Task: estimate the r2SCAN+rVV10 result for Fm-3m KCl(100) on F-43m CdSe(100).
Answer: interface separation energy 0.373 J/m2, minimum distance across the interface d_min 2.79 Å and dipole potential step across the interface -1.21 eV

Task: estimate the r2SCAN+rVV10 result for a film of YNiBi(110) on TiPtSn(110).
Answer: interface separation energy 3.42 J/m2, minimum distance across the interface d_min 2.48 Å and dipole potential step across the interface -0.93 eV

Task: estimate the r2SCAN+rVV10 result for a film of VTc(100) on Mo3Si(100).
Answer: interface separation energy 4.98 J/m2, minimum distance across the interface d_min 2.36 Å and contact potential Vc -0.07 eV

Task: estimate the r2SCAN+rVV10 result for a film of CaI2(0001) on RbPrSe2(0001).
Answer: interface separation energy 0.152 J/m2, minimum distance across the interface d_min 3.87 Å and dipole potential step across the interface 0.737 eV

Q: What does r2SCAN+rVV10 give for a film of PbS(100) on CaHBr(001)?
A: The interface separation energy is 0.242 J/m2, the minimum distance across the interface d_min is 3.53 Å and the dipole potential step across the interface is -0.0359 eV.

Task: estimate the r2SCAN+rVV10 result for a film of PtCoO2(01-12) on hexagonal YSi2(10-10).
Answer: interface separation energy 2.34 J/m2, minimum distance across the interface d_min 1.79 Å and contact potential Vc 0.687 eV

Q: What does r2SCAN+rVV10 give for a film of Cs2PaF7(001) on SrO(100)?
A: The interface separation energy is 0.767 J/m2, the minimum distance across the interface d_min is 2.13 Å and the dipole potential step across the interface is 1.76 eV.

Task: estimate the r2SCAN+rVV10 result for Pmmn Cu3Al(021) on P4/nmm BaHfN2(001) (remark: this method failed a lab check: work of separation).
Answer: interface separation energy 1.55 J/m2

Q: What does r2SCAN+rVV10 give for a film of CuInTe2(110) on PbO(100)?
A: The interface separation energy is 0.24 J/m2, the minimum distance across the interface d_min is 3.80 Å and the dipole potential step across the interface is 0.10 eV.

Task: estimate the r2SCAN+rVV10 result for F-43m AlP(110) on P42/mnm SnO2(110).
Answer: interface separation energy 1.81 J/m2, minimum distance across the interface d_min 1.68 Å and dipole potential step across the interface -0.880 eV

Q: What does r2SCAN+rVV10 give for a film of Cr(111) on hexagonal La(0001)?
A: The interface separation energy is 2.98 J/m2, the minimum distance across the interface d_min is 2.73 Å and the contact potential Vc is 0.50 eV.

Task: estimate the r2SCAN+rVV10 result for P6/mmm ThNi2(10-10) on F-43m BeTe(110) (remark: this method failed a lab check: work of separation).
Answer: interface separation energy 2.26 J/m2

Q: What does r2SCAN+rVV10 give for a film of SrCuAs(10-12) on ScF3(110)?
A: The interface separation energy is 1.11 J/m2, the minimum distance across the interface d_min is 2.42 Å and the dipole potential step across the interface is -2.00 eV.

Task: estimate the r2SCAN+rVV10 result for P-6m2 WC(11-20) on Pnma Ca2GeO4(010) (remark: this method failed a lab check: work of separation).
Answer: interface separation energy 1.69 J/m2

Q: What does r2SCAN+rVV10 give for a film of 4H SiC(10-10) on ZrCl2(0001)?
A: The interface separation energy is 0.32 J/m2, the minimum distance across the interface d_min is 3.30 Å and the dipole potential step across the interface is 0.51 eV.

Task: estimate the r2SCAN+rVV10 result for a film of FeAl3Si2(001) on K2Te(110) (remark: this method failed a lab check: work of separation).
Answer: interface separation energy 0.851 J/m2